Computed values

At the HSE06 level, FePtO4 in Cmmm shows a frequency of the highest optical mode at Γ calculated with the HSE06 hybrid functional, neglecting LO–TO splitting of 725 cm⁻¹.